Calculated properties

* Zn$_7$Al$_2$Sn$_2$GeTe$_8$ (P$\bar{4}$m2, No. 115): r²SCAN+rVV10 cell volume V 577.2 Å³, number of atoms in the cell 20